Calculated properties

With r2SCAN meta-GGA, we obtain for tetragonal Ca2Mn3As2O2 in I-4m2, tetragonal a conventional cell volume (18 atoms) of 290.3 Å³.
With r²SCAN+D3(BJ), we obtain for trigonal LiZrSe2 in P-3m1, trigonal a unit cell volume of 78.74 Å³ and a number of formula units Z of 1.